We ran DFT-HSE06 on IrTaP3O12 (P1, #1) and found that its sizes of the largest moments within atomic spheres (Ir) is 0.51 μB. In the lab, NiSO4 (CrVO4 type, Cmcm) shows an ordered moment of 2.1 μB (for Ni, neutron diffraction). We ran DFT-HSE06 on NiSO4 (P2_1/m, #11) and found that its sizes of the largest moments within atomic spheres (Ni) is 1.73 μB.